TlC3H2Se (P-1), holes; r2SCAN + SOC; 300 K Seebeck coefficient when doped to 1e+18 carriers per cubic centimeter 582 uV/K; 300 K Seebeck coefficient when doped to 1e+19 carriers per cubic centimeter 385 uV/K; 300 K Seebeck coefficient when doped to 1e+20 carriers per cubic centimeter 198 uV/K; 300 K Seebeck coefficient when doped to 1e+21 carriers per cubic centimeter 52 uV/K